{"formula": "ScSbTe", "sg": "Pnma", "case": "gap: HSE06, wavelength: 589, thickness: 500", "xc": "r2SCAN with independent particles and HSE06's gap, where absorption reaches 1 per μm", "remark": "by direct transitions alone, 0.57 eV above the indirect gap", "photon energy at which the absorption coefficient reaches 1 μm⁻¹ [eV]": 0.78}
{"formula": "Ba1 O13 Ti6", "sg": "P-1", "case": "gap: HSE06, wavelength: 589, thickness: 500", "xc": "r2SCAN with independent particles and HSE06's gap, where absorption reaches 1 per μm", "remark": "by direct transitions alone, 0.12 eV above the indirect gap", "photon energy at which the absorption coefficient reaches 1 μm⁻¹ [eV]": 4.47}